Computed values

1. Cu(111)/YPO₄(100): r²SCAN+rVV10 with HSE06 band edges n-SBH 3.61 eV
2. GaN(0001) contacted by Y₅Si₃: r²SCAN with HSE06 band edges (remark: this method failed its lab check) n-SBH 1.32 eV, p-SBH 1.84 eV
3. tetragonal ZrS(001) on a tetragonal AlGaAs₂(001) [zincblende (100)] substrate: r²SCAN+rVV10 with HSE06 band edges (remark: this method failed a lab check: a barrier's change between two metals on one substrate) n-SBH 1.35 eV, p-SBH 0.40 eV
4. Ir(111) on AlF3(11−20) (rhombohedral trifluoride structure): r²SCAN+rVV10 with HSE06 band edges n-SBH 2.35 eV
5. CsCl-type LiTl(110) on a rhombohedral GeTe(112̄0) substrate: r²SCAN+rVV10 with HSE06 band edges (remark: this method failed a lab check: a barrier's change between two metals on one substrate) n-SBH 0.45 eV
6. fcc Pt(110) on a trirutile Bi₂MgO₆(110) substrate: r²SCAN+rVV10 with HSE06 band edges (remark: this method failed a lab check: a barrier's change between two metals on one substrate) n-SBH -0.899 eV, p-SBH 1.97 eV
7. fcc Pt(111) on a hexagonal AlN(112̄0) substrate: r²SCAN+rVV10 with HSE06 band edges (remark: this method failed a lab check: a barrier's change between two metals on one substrate) n-SBH 3.42 eV, p-SBH 2.23 eV; vs measured: Pt on AlN: Schottky barrier for electrons 0.9 eV (film, 293 K, apparent barrier, ideality factor 5.5, inhomogeneous interface, 2 nm GaN cap, Si-doped, I-V)
8. SiGe(110) contacted by LaPd₃: r²SCAN with HSE06 band edges (remark: this method failed its lab check) n-SBH 0.74 eV, p-SBH 0.29 eV
9. Si(110) contacted by TiSi, with H segregated at the interface: r²SCAN with HSE06 band edges (remark: this method failed its lab check) n-SBH 0.45 eV, p-SBH 0.67 eV
10. InAlP₂(001) contacted by WC: r²SCAN with HSE06 band edges (remark: this method failed a lab check: a barrier's change between two contacts on one III–V crystal; this method failed a lab check: a barrier's change between two nitrides or other such compounds on Si or Ge) n-SBH 0.99 eV, p-SBH 1.25 eV
11. a-Si₀.₉La₀.₁O₁.₁₉N₀.₅₁/4H-SiC heterojunction: r²SCAN with hybrid band edges (remark: a learned potential made the glass; this method failed a lab check: barrier for electrons) ΔEc (Si₀.₉La₀.₁O₁.₁₉N₀.₅₁ relative to 4H-SiC) 2.252 eV
12. cubic LaRh₂(111) on a rhombohedral Sr₃P₂O₈(0001) substrate: r²SCAN+rVV10 with HSE06 band edges (remark: this method failed a lab check: a barrier's change between two metals on one substrate) n-SBH 2.48 eV, p-SBH 5.05 eV
13. AlSb(110) contacted by Ti₃Cu₄: r²SCAN with HSE06 band edges (remark: this method failed its lab check) n-SBH 0.73 eV, p-SBH 0.84 eV
14. Si(110) contacted by Y: r²SCAN with HSE06 band edges n-SBH 0.29 eV, p-SBH 0.83 eV; vs measured: Y on Si: Schottky barrier for electrons 0.39 eV (n-type; contact is a silicide of the listed metal), Schottky barrier for holes 0.7 eV (p-type)
15. a-Al₀.₇Mg₀.₃O₁.₃₅/GaSb heterojunction: r²SCAN with hybrid band edges (remark: a learned potential made the glass; this method failed its lab check) ΔEc (Al₀.₇Mg₀.₃O₁.₃₅ relative to GaSb) 2.167 eV, ΔEv (GaSb relative to Al₀.₇Mg₀.₃O₁.₃₅) 4.273 eV
16. Lu3Si5 on Si(110): r²SCAN with HSE06 band edges (remark: this method failed its lab check) n-SBH 0.75 eV, p-SBH 0.37 eV